Computed values

With Boltzmann equation in r²SCAN+U, we obtain for HfWO4 (I41/amd) (remark: without scattering by spins) a ratio of the best direction's lattice thermal conductivity to the worst's at 300 K by the Boltzmann equation in r2SCAN+U of 1.04, a lattice thermal conductivity in its worst direction at 300 K by the Boltzmann equation in r2SCAN+U of 14.63 W/(m K), a mean lattice thermal conductivity at 300 K by the Boltzmann equation in r2SCAN+U of 15.02 W/(m K) and a mean lattice thermal conductivity in r2SCAN+U at 300 K in grains of 20 nm of 7.81 W/(m K).